Simulation summary

ordered MgZnSn$_{0.5}$Ge$_{0.5}$O$_{4}$ (C2/m) / r²SCAN / mean distance from Sn to its 6 nearest neighbours 2.062 Å / mean distance from Ge to its 6 nearest neighbours 1.937 Å